{"compound": "amorphous LaAlO3", "system": "W on Al's site, mean over sites", "method": "DFT-HSE06", "remark": "this method missed its lab check; a learned potential made the glass", "vertical level above valence band (charge +3 to +2) [eV]": 4.00, "vertical level below conduction band (charge +3 to +2) [eV]": 1.27, "vertical level above valence band (charge +2 to +3) [eV]": 1.11, "vertical level below conduction band (charge +2 to +3) [eV]": 4.16, "vertical level above valence band (charge +2 to +1) [eV]": 4.56, "vertical level below conduction band (charge +2 to +1) [eV]": 0.71}